Calculated properties

When orthorhombic CoMo2B2 [No. 71] is calculated with DFT (r2SCAN), the unit-cell volume is 101.3 Å³, the number of formula units Z is 2 and the volume per atom is 10.13 Å³.

When rhombohedral Ge5SnN8 [No. 166] is calculated with DFT (PBEsol), the unit-cell volume (hexagonal axes) is 442.7 Å³ and the number of atoms in the cell is 42.

We ran DFT (PBEsol) on cubic TaN [No. 221] and found that its unit-cell volume (Z = 3) is 74.95 Å³.

We ran DFT (r2SCAN) on AgMgF5 [P-1] and found that its unit-cell volume is 93.38 Å³ and its number of formula units Z is 1.

We ran hybrid DFT (HSE06) on monoclinic Pt5Ta [No. 12] and found that its unit-cell volume is 184.7 Å³, its number of formula units Z is 2 and its volume per atom is 15.39 Å³.

When TiCu2Al [Fm-3m] is calculated with DFT (PBEsol), the unit-cell volume (16 atoms) is 211.4 Å³ and the volume per atom is 13.21 Å³.

We ran DFT (PBEsol) on tetragonal SnZrHf [No. 129] and found that its unit-cell volume is 132.0 Å³ and its number of formula units Z is 2.

We ran DFT (r2SCAN) on orthorhombic Al6Pd5 [No. 71] and found that its unit-cell volume is 328.2 Å³ and its number of atoms in the cell is 22.

When rhombohedral InTi2N [No. 160] is calculated with hybrid DFT (HSE06), the unit-cell volume (hexagonal axes) is 169.5 Å³ and the number of formula units Z is 3.

When monoclinic InHg2AgSe2S2 [No. 8] is calculated with optB88-vdW, the unit-cell volume is 441.9 Å³ and the number of formula units Z is 2.

We ran BLYP on tetragonal GaNi2Pd [No. 123] and found that its unit-cell volume (4 atoms) is 54.20 Å³.

We ran MACE-MPA-0 (machine-learned potential) on hexagonal GaCdMn4C2 [No. 187] and found that its unit-cell volume is 95.18 Å³ and its number of atoms in the cell is 8.

We ran PET-OMat-S (machine-learned potential) on tetragonal PbCdSe2 [No. 123] and found that its unit-cell volume (4 atoms) is 108.2 Å³.

We ran optB86b-vdW on PdAg [Fddd] and found that its unit-cell volume is 254.5 Å³, its number of formula units Z is 8 and its volume per atom is 15.91 Å³.

We ran DFT-LDA on NiO [R-3m] and found that its unit-cell volume (hexagonal axes, Z = 3) is 50.38 Å³ and its volume per atom is 8.396 Å³.

We ran DFT (PBEsol) on Tl2Hg3S4 [R3m] and found that its unit-cell volume (hexagonal axes, 27 atoms) is 716.0 Å³.

When hexagonal Ag3NaGe2O6 [No. 193] is calculated with DFT (r2SCAN), the unit-cell volume is 291.1 Å³ and the number of formula units Z is 2.

When trigonal SnGe7 [No. 156] is calculated with DFT-LDA, the unit-cell volume is 192.3 Å³ and the number of formula units Z is 1.

We ran PET-MAD-S 1.6+D3(BJ) (machine-learned potential) on monoclinic Bi3SbSe2STe3 [No. 8] and found that its unit-cell volume (20 atoms) is 618.6 Å³.

When Sn3PtSe7S [Cm] is calculated with PET-OMat-S (machine-learned potential), the unit-cell volume (Z = 2) is 641.8 Å³.

When tetragonal Ir8Lu [No. 139] is calculated with DFT (PBE), the unit-cell volume (Z = 2) is 275.9 Å³.

When monoclinic SnRh2Ba2 [No. 15] is calculated with r²SCAN+rVV10, the unit-cell volume (20 atoms) is 522.4 Å³.

We ran hybrid DFT (HSE06) on cubic SnPd3 [No. 225] and found that its unit-cell volume (16 atoms) is 257.2 Å³.

We ran DFT (PBEsol) on orthorhombic Ca6SiGeO2 [No. 44] and found that its unit-cell volume (20 atoms) is 406.3 Å³.

When cubic ZnMgTl2H6 [No. 225] is calculated with PET-OMat-S (machine-learned potential), the unit-cell volume is 506.6 Å³ and the number of formula units Z is 4.

When hexagonal Be3La2Si [No. 191] is calculated with DFT (r2SCAN), the unit-cell volume is 243.8 Å³ and the number of formula units Z is 2.

When BaTiP2 [Cmcm] is calculated with DFT (r2SCAN), the unit-cell volume (Z = 4) is 391.2 Å³.

When Mg6In5Sn [Cmmm] is calculated with DFT (r2SCAN), the unit-cell volume is 547.7 Å³ and the number of formula units Z is 2.

We ran DFT (r2SCAN) on orthorhombic PbZrHf2 [No. 63] and found that its unit-cell volume is 358.6 Å³, its number of formula units Z is 4 and its volume per atom is 22.41 Å³.

We ran DFT (r2SCAN) on orthorhombic PdMg2La [No. 63] and found that its unit-cell volume (16 atoms) is 379.4 Å³.

When tetragonal ZnMgF4 [No. 119] is calculated with DFT (PBE), the unit-cell volume (12 atoms) is 157.2 Å³.

When orthorhombic Co2Ni2Mo3Ta [No. 42] is calculated with HSE12s, the unit-cell volume is 412.2 Å³, the number of atoms in the cell is 32 and the volume per atom is 12.88 Å³.